Tl2CO3 (R32)
functional: r2SCAN
formation energy: -1.20 eV per atom
measured: Tl2CO3 (C2/m): formation enthalpy -700 kJ/mol (298 K)